When O vacancy in Ba3Y2O6 (I4/mmm) (site 8g at 0 0.5 0.08) is calculated with r2SCAN with HSE06 band edges (remark: further charges may be stable), the transition level above valence band (+2/+1) is 2.88 eV, the transition level below conduction band (+2/+1) is 1.11 eV, the transition level above valence band (+1/0) is 3.67 eV and the transition level below conduction band (+1/0) is 0.32 eV. When the point defect Vac(Te) in LaGaTe₂ (P2₁/m, no. 11) (2e Wyckoff site, (x, y, z) = (0.72, 0.25, 0.93)) is calculated with HSE06 (remark: further charges may be stable), the transition level above valence band (+2/+1) is 0.77 eV, the transition level below conduction band (+2/+1) is 0.75 eV, the transition level above valence band (+1/0) is 0.80 eV, the transition level below conduction band (+1/0) is 0.72 eV, the transition level above valence band (0/-2) is 1.16 eV and the transition level below conduction band (0/-2) is 0.36 eV. We ran r2SCAN with HSE06 band edges on the point defect Mg(Sc) in Ag₂ScInO₄ (P3̄m1, no. 164) (remark: further charges may be stable) and found that its transition level above valence band (0/-1) is 0.39 eV and its transition level below conduction band (0/-1) is 1.79 eV. When Si on P's site in BeSiP2 (I-42d) is calculated with r2SCAN with HSE06 band edges, the transition level above valence band (0/-1) is 0.86 eV and the transition level below conduction band (0/-1) is 1.01 eV. When S on Hg's site in HgCd2S3 (Cmc21) is calculated with r2SCAN+rVV10 with HSE06 band edges (remark: further charges may be stable), the transition level above valence band (+2/+1) is 0.15 eV, the transition level below conduction band (+2/+1) is 1.46 eV, the transition level above valence band (+1/0) is 0.65 eV, the transition level below conduction band (+1/0) is 0.96 eV, the transition level above valence band (0/-2) is 1.46 eV and the transition level below conduction band (0/-2) is 0.15 eV. When the point defect N(Te) in MgCd₂ZnTe₄ (I4̄, no. 82) is calculated with DD-RSH-CAM, the transition level above valence band (+1/0) is 0.17 eV, the transition level below conduction band (+1/0) is 2.45 eV, the transition level above valence band (0/-1) is 0.49 eV and the transition level below conduction band (0/-1) is 2.13 eV. When vanadium substituting for Sc in ScInS₃ (Cmc2₁, no. 36) is calculated with HSE06, the transition level above valence band (0/-1) is 1.47 eV and the transition level below conduction band (0/-1) is 1.20 eV. When the point defect Vac(Ga) in ordered In₀.₅Ga₀.₅N (I4̄2d, no. 122) is calculated with HSE06, the transition level above valence band (+3/+1) is 0.70 eV, the transition level below conduction band (+3/+1) is 0.79 eV, the transition level above valence band (+1/0) is 1.49 eV and the transition level below conduction band (+1/0) is 0.01 eV. We ran r2SCAN+rVV10 with HSE06 band edges on the point defect Auᵢ in Au(SeO₃)Cl (P1̄, no. 2) (remark: further charges may be stable) and found that its transition level above valence band (+2/+1) is 0.17 eV and its transition level below conduction band (+2/+1) is 2.58 eV. We ran HSE06 on the point defect N(Ga) in zincblende GaN (F4̄3m, no. 216) and found that its transition level above valence band (0/-1) is 2.27 eV and its transition level below conduction band (0/-1) is 0.73 eV. We ran r2SCAN+rVV10 with HSE06 band edges on the point defect S(Ge) in delta-GeS₂ and found that its transition level above valence band (-1/-2) is 2.40 eV and its transition level below conduction band (-1/-2) is 0.96 eV. We ran r2SCAN+rVV10 with HSE06 band edges on C on As's site in Ba2Sr3As4 (P21/c) (site 4e at 0.0 0.11 0.61) and found that its transition level above valence band (+1/0) is 0.57 eV, its transition level below conduction band (+1/0) is 0.72 eV, its transition level above valence band (0/-1) is 0.97 eV and its transition level below conduction band (0/-1) is 0.32 eV. When the point defect Hᵢ in ordered Cd₀.₅Zn₀.₅Se (R3m, no. 160) is calculated with DD-RSH-CAM, the transition level above valence band (+1/-1) is 1.79 eV and the transition level below conduction band (+1/-1) is 0.47 eV. We ran DD-RSH-CAM on the point defect In(Cd) in ordered Mg₀.₂Cd₀.₈S (I4̄, no. 82) and found that its transition level above valence band (+1/0) is 3.22 eV and its transition level below conduction band (+1/0) is 0.04 eV. When the point defect F(O) in inverse spinel Zn₂SnO₄ (Imma, no. 74) (site multiplicity 8, Wyckoff letter h, frac. coords 0 0.02 0.23) is calculated with r2SCAN with HSE06 band edges, the transition level above valence band (+1/0) is 2.79 eV and the transition level below conduction band (+1/0) is 0.03 eV. We ran r2SCAN with HSE06 band edges on the point defect Mg(Cu) in CuBSeS (Cc, no. 9) and found that its transition level above valence band (+1/-1) is 1.94 eV and its transition level below conduction band (+1/-1) is 0.44 eV.